DFT results

At the hybrid DFT (HSE06) level, Ti₂N (P6₃/mmc) shows a volume of the conventional unit cell (Z = 2) of 74.51 Å³.
According to r2SCAN+rVV10, Zn₃Cu₂Br₈ (P-4) has a volume of the conventional unit cell (13 atoms) of 349.3 Å³ and a volume per atom of 26.87 Å³.
According to CHGNet 0.3.0+D3(BJ) (machine-learned potential), Al₃GaN₄ (R3m) has a volume of the conventional unit cell (hexagonal axes) of 256.7 Å³ and a number of formula units Z of 3.
According to DFT (r2SCAN), In₂YSbO₇ (Imma) has a volume of the conventional unit cell (44 atoms) of 553.5 Å³.